r2SCAN+D4 run on MoSBr (F-43m) finished: unit cell volume (Z = 16) = 991.2 Å³
DFT (PBEsol) run on rock-salt RbBr finished: volume of the conventional unit cell (Z = 4) = 321.2 Å³
DFT (r2SCAN) run on NbZrC₂ (P4/mmm, no. 123) finished: volume of the conventional unit cell = 48.32 Å³, number of formula units Z = 1
DFT (LDA) run on Sc₂S₃ (R3̄c, no. 167) finished: unit-cell volume (hexagonal axes) = 598.4 Å³, number of atoms in the cell = 30
DFT (PBEsol) run on In₂S₂Te (Immm, no. 71) finished: unit-cell volume = 268.1 Å³, number of formula units Z = 2, volume per atom = 26.81 Å³
HISS run on Zn₃Au₅ (P4/mmm, no. 123) finished: unit-cell volume = 129.3 Å³, number of formula units Z = 1
hybrid DFT (HSE06) run on wurtzite-stannite ZnCu₂SiSe₄ finished: unit cell volume (Z = 2) = 344.5 Å³
DFT (r2SCAN) run on GaLa₄Si₃ (Pmm2, no. 25) finished: cell volume = 212.2 Å³, number of atoms in the cell = 8
DFT (r2SCAN) run on Heusler SnZrCo₂ finished: volume of the unit cell = 245.4 Å³, number of formula units Z = 4
DFT (PBEsol) run on HgIrBa₂N (P4/mmm, no. 123) finished: conventional cell volume = 125.1 Å³, number of atoms in the cell = 5, volume per atom = 25.01 Å³
PET-MAD-S 1.6 (machine-learned potential) run on zinc-blende AlP (F-43m) finished: cell volume = 164.2 Å³, number of atoms in the cell = 8
DFT (r2SCAN) run on HfLu₂CO₂ (P6₃/mmc, no. 194) finished: conventional cell volume = 156.2 Å³, number of formula units Z = 2
r2SCAN+U run on BaDy2NiO5 (Immm) finished: volume of the conventional unit cell = 245.7 Å³, number of atoms in the cell = 18
DFT (LDA) run on TiLi₂F₆ (P4₂/mnm, no. 136) finished: volume of the conventional unit cell = 178.7 Å³, number of formula units Z = 2
DFT (PBEsol) run on Pt₂RhAl₅ (P3m1, no. 156) finished: unit cell volume = 120.8 Å³, number of formula units Z = 1
r2SCAN+rVV10 run on beta-GeS₂ (P2₁/c, no. 14) finished: cell volume = 1240 Å³, number of formula units Z = 16
hybrid DFT (HSE06) run on Sn₃In₅AuNi₃ (Cm, no. 8) finished: unit-cell volume (Z = 2) = 493.6 Å³
PBE+D3 run on wolframite-type MnMoO4 (P2/c) (remark: D3 may have made this false) finished: volume of the unit cell = 133.3 Å³, number of atoms in the cell = 12, volume per atom = 11.11 Å³
DFT (r2SCAN) run on EuCoOS (P63mc) finished: unit cell volume (Z = 2) = 137.7 Å³
DFT (r2SCAN) run on Sn₃Ag₂Au₂Ba₂Ge (C2, no. 5) finished: unit cell volume (20 atoms) = 515.7 Å³
MACE-MPA-0 (machine-learned potential) run on Ag₆RbCsTe₄ (C2/m, no. 12) finished: unit-cell volume (24 atoms) = 942.3 Å³
DFT (r2SCAN) run on SnSc₂ (P6₃/mmc, no. 194) finished: volume of the conventional unit cell = 135.3 Å³, number of formula units Z = 2
r2SCAN+U run on C2/c FeSiO₃ clinopyroxene finished: unit cell volume = 446.4 Å³, number of formula units Z = 8
MACE-MPA-0 (machine-learned potential) run on SnCuO₃ (R32, no. 155) finished: cell volume V (hexagonal axes) = 350.4 Å³, number of formula units Z = 6
DFT (r2SCAN) run on Ti₂NaO₄ (I4̄m2, no. 119) finished: unit cell volume = 153.2 Å³, number of atoms in the cell = 14
DFT (PBEsol) run on Al₄YLi (P3̄m1, no. 164) finished: unit cell volume = 227.8 Å³, number of atoms in the cell = 12
PBEsol+U run on Sn₂Ti₆O (Fm3̄m, no. 225) finished: volume of the conventional unit cell = 600.2 Å³, number of atoms in the cell = 36
AM05 run on Na2MoO4 (Fd-3m) finished: unit cell volume (56 atoms) = 770.6 Å³, volume per atom = 13.76 Å³
MACE-MPA-0 (machine-learned potential) run on tetragonal ZrO₂ finished: unit-cell volume = 70.58 Å³, number of atoms in the cell = 6, volume per atom = 11.76 Å³
DFT (PBEsol) run on GaIn₂NAs₂ (Cm, no. 8) finished: conventional cell volume (Z = 2) = 257.6 Å³, volume per atom = 21.46 Å³
rigid-ion Morse (force field) run on SnSiO₄ (Pnc2, no. 30) finished: unit-cell volume = 126.2 Å³, number of formula units Z = 2
PET-MAD-S 1.6 (machine-learned potential) run on Bi₃Al₂Ga (P3m1, no. 156) finished: cell volume V = 193.8 Å³, number of atoms in the cell = 6